First-principles data

monoclinic Co2PtPd8 intermetallic (space group C2/m)
functional: DFT-r2SCAN
cell volume: 318.8 Å³
number of atoms in the cell: 22

rhombohedral CdZn6S7 (cadmium zinc sulfide) (space group R3m)
functional: DFT-PBEsol
cell volume (hexagonal axes, 42 atoms): 838.6 Å³

rhombohedral Na7BiO6 (sodium bismuth oxide) (space group R3)
functional: r2SCAN+D3(BJ)-ATM
cell volume (hexagonal axes): 564.0 Å³
number of formula units Z: 3

trigonal Ag2UCl6 (silver uranium chloride) (space group P-3)
functional: r2SCAN+rVV10
cell volume (Z = 2): 392.2 Å³